DFT results

Ta4AlS8 (#119) | DFT (PBEsol) | near-Fermi-level density of states (DOS, window half-width ≈ 0.4 eV) 0.429 states/eV per atom